LaRu2CP [Cmcm, No. 63] / r2SCAN meta-GGA / L* value: 75 / a* value: -1 / CIE b*: -1 / chroma C*: 1
Mg5Al2 [Ibam, No. 72] / r2SCAN meta-GGA / L* value: 93 / a* value: -1 / CIE b*: -1 / chroma C*: 1